DFT results

anticotunnite lithium oxide, at 8 GPa; DFT (LDA); calculated direct gap Eg,dir 6.558 eV